First-principles data

Compound, Symmetry, Method, Calculated lowest direct band-gap energy E_dir [eV]
C4F2O2Tl, #2, B3PW91, 4.409
Na2O6SZr, #148, LDA, 2.780
AsInS4Zn, #74, HSE06, 2.251
Hg5MgSe4Te2, #156, SCAN0, 0.577